ZrGeSeS3 [Cmc21], 600 K | r2SCAN+rVV10 | median free path ℓ of the phonons that carry heat: 23 nm | median v_g of heat-carrying phonons: 2.3 km s⁻¹ | median lifetime of the phonons responsible for heat conduction: 8.8 ps
MnSn2(BO3)2 [C2/m], 600 K | r2SCAN+U+rVV10 | median free path ℓ of the phonons that carry heat: 11 nm | median v_g of heat-carrying phonons: 1.9 km s⁻¹ | median lifetime of the phonons responsible for heat conduction: 5.4 ps
BaMg2Se3 [Immm], 300 K | r2SCAN+rVV10 | median free path ℓ of the phonons that carry heat: 8.7 nm | median v_g of heat-carrying phonons: 2.1 km s⁻¹ | median lifetime of the phonons responsible for heat conduction: 4.9 ps
FePO4 [Cmcm], 300 K | r2SCAN+U | median free path ℓ of the phonons that carry heat: 32 nm | median v_g of heat-carrying phonons: 4.0 km s⁻¹ | median lifetime of the phonons responsible for heat conduction: 7.2 ps
Ba2YFe3O8 [P4/mmm], at 300 K | r2SCAN+U | median free path ℓ of the phonons that carry heat: 16 nm | median v_g of heat-carrying phonons: 3.1 km s⁻¹ | median lifetime of the phonons responsible for heat conduction: 6.5 ps
NaY3SiS7 [P63], 600 K | DFT (r2SCAN) | median free path ℓ of the phonons that carry heat: 12 nm | median v_g of heat-carrying phonons: 3.0 km s⁻¹ | median lifetime of the phonons responsible for heat conduction: 3.7 ps
MgAs4 [P41212], 300 K | DFT (r2SCAN) | median free path ℓ of the phonons that carry heat: 43 nm | median v_g of heat-carrying phonons: 2.1 km s⁻¹ | median lifetime of the phonons responsible for heat conduction: 21 ps
MgMnTe2 [P-4m2], at 300 K | r2SCAN+rVV10 | median free path ℓ of the phonons that carry heat: 230 nm | median v_g of heat-carrying phonons: 1.8 km s⁻¹ | median lifetime of the phonons responsible for heat conduction: 110 ps
Ga4GeSb2Se [I-42m], 300 K | r2SCAN+rVV10 | median free path ℓ of the phonons that carry heat: 100 nm | median v_g of heat-carrying phonons: 2.1 km s⁻¹ | median lifetime of the phonons responsible for heat conduction: 42 ps
Ba3YPtRuO9 [C2/m], at 300 K | DFT (r2SCAN) | median free path ℓ of the phonons that carry heat: 14 nm | median v_g of heat-carrying phonons: 2.4 km s⁻¹ | median lifetime of the phonons responsible for heat conduction: 6.1 ps
CaRh2O4 [Pnma], at 600 K | DFT (r2SCAN) | median free path ℓ of the phonons that carry heat: 20 nm | median v_g of heat-carrying phonons: 3.7 km s⁻¹ | median lifetime of the phonons responsible for heat conduction: 4.4 ps
PdSnSe3 [C2/m], at 300 K | r2SCAN+rVV10 | median free path ℓ of the phonons that carry heat: 32 nm | median v_g of heat-carrying phonons: 1.9 km s⁻¹ | median lifetime of the phonons responsible for heat conduction: 14 ps
SrMn3(PO4)3 [Imma], at 300 K | r2SCAN+U | median free path ℓ of the phonons that carry heat: 32 nm | median v_g of heat-carrying phonons: 3.1 km s⁻¹ | median lifetime of the phonons responsible for heat conduction: 8.3 ps
α-NaFeO2 [R-3m], 600 K | r2SCAN+U | median free path ℓ of the phonons that carry heat: 8.0 nm | median v_g of heat-carrying phonons: 3.9 km s⁻¹ | median lifetime of the phonons responsible for heat conduction: 1.9 ps
CaSeO3 [Pnma], 300 K | DFT (r2SCAN) | median free path ℓ of the phonons that carry heat: 20 nm | median v_g of heat-carrying phonons: 2.5 km s⁻¹ | median lifetime of the phonons responsible for heat conduction: 7.3 ps
Ca3(BO3)P [P63/mmc], at 300 K | DFT (r2SCAN) | median free path ℓ of the phonons that carry heat: 14 nm | median v_g of heat-carrying phonons: 3.5 km s⁻¹ | median lifetime of the phonons responsible for heat conduction: 4.5 ps
TaS3 [P21/m], at 300 K | r2SCAN+rVV10 | median free path ℓ of the phonons that carry heat: 110 nm | median v_g of heat-carrying phonons: 2.6 km s⁻¹ | median lifetime of the phonons responsible for heat conduction: 36 ps
MgTe2O5 [Pbcn], 600 K | DFT (r2SCAN) | median free path ℓ of the phonons that carry heat: 9.4 nm | median v_g of heat-carrying phonons: 2.2 km s⁻¹ | median lifetime of the phonons responsible for heat conduction: 4.2 ps
AlF3 [Im-3], 600 K | DFT (r2SCAN) | median free path ℓ of the phonons that carry heat: 3.5 nm | median v_g of heat-carrying phonons: 3.5 km s⁻¹ | median lifetime of the phonons responsible for heat conduction: 1.2 ps
monoclinic Y2MoO6, 300 K | DFT (r2SCAN) | median free path ℓ of the phonons that carry heat: 20 nm | median v_g of heat-carrying phonons: 2.9 km s⁻¹ | median lifetime of the phonons responsible for heat conduction: 5.7 ps
MnPtSe4 [C2/m], 600 K | r2SCAN+rVV10 | median free path ℓ of the phonons that carry heat: 26 nm | median v_g of heat-carrying phonons: 2.1 km s⁻¹ | median lifetime of the phonons responsible for heat conduction: 11 ps
Y2GeO5 [Pnma], 300 K | DFT (r2SCAN) | median free path ℓ of the phonons that carry heat: 76 nm | median v_g of heat-carrying phonons: 3.6 km s⁻¹ | median lifetime of the phonons responsible for heat conduction: 20 ps
CoVO4 [Cmcm], at 300 K | r2SCAN+U | median free path ℓ of the phonons that carry heat: 93 nm | median v_g of heat-carrying phonons: 3.9 km s⁻¹ | median lifetime of the phonons responsible for heat conduction: 22 ps
PbFCl-type BaClF, 600 K | DFT (r2SCAN) | median free path ℓ of the phonons that carry heat: 6.6 nm | median v_g of heat-carrying phonons: 1.9 km s⁻¹ | median lifetime of the phonons responsible for heat conduction: 3.4 ps
half-Heusler ScPdSb, 600 K | DFT (r2SCAN) | median free path ℓ of the phonons that carry heat: 28 nm | median v_g of heat-carrying phonons: 2.4 km s⁻¹ | median lifetime of the phonons responsible for heat conduction: 10 ps
Zn2CrN3 [Cmc21], at 300 K | DFT (r2SCAN) | median free path ℓ of the phonons that carry heat: 220 nm | median v_g of heat-carrying phonons: 3.2 km s⁻¹ | median lifetime of the phonons responsible for heat conduction: 56 ps
KLaP2S6 [P21/c], 300 K | DFT (r2SCAN) | median free path ℓ of the phonons that carry heat: 22 nm | median v_g of heat-carrying phonons: 2.1 km s⁻¹ | median lifetime of the phonons responsible for heat conduction: 9.3 ps
Cs2SeBr4Cl2 [I4/mmm], 300 K | r2SCAN+rVV10 | median free path ℓ of the phonons that carry heat: 7.0 nm | median v_g of heat-carrying phonons: 1.5 km s⁻¹ | median lifetime of the phonons responsible for heat conduction: 4.2 ps
InAlN2 [Pna21], 300 K | DFT (r2SCAN) | median free path ℓ of the phonons that carry heat: 600 nm | median v_g of heat-carrying phonons: 3.7 km s⁻¹ | median lifetime of the phonons responsible for heat conduction: 150 ps
CaSnO3 [Pnma], at 300 K | DFT (r2SCAN) | median free path ℓ of the phonons that carry heat: 36 nm | median v_g of heat-carrying phonons: 3.6 km s⁻¹ | median lifetime of the phonons responsible for heat conduction: 8.8 ps
Tm2Ge2O7 [P41212], at 600 K | DFT (r2SCAN) | median free path ℓ of the phonons that carry heat: 23 nm | median v_g of heat-carrying phonons: 2.6 km s⁻¹ | median lifetime of the phonons responsible for heat conduction: 6.7 ps
NaCu2O2 [Pnma], 300 K | DFT (r2SCAN) | median free path ℓ of the phonons that carry heat: 28 nm | median v_g of heat-carrying phonons: 2.2 km s⁻¹ | median lifetime of the phonons responsible for heat conduction: 12 ps